{"formula": "trigonal As2 La1 Pt2 Sr1", "sg": "P-3m1, no. 164", "xc": "DFT (r2SCAN)", "nearest neighbours (Pt–As) [Å]": 2.49, "nearest neighbours (La–Pt) [Å]": 3.24, "nearest neighbours (Sr–As) [Å]": 3.33}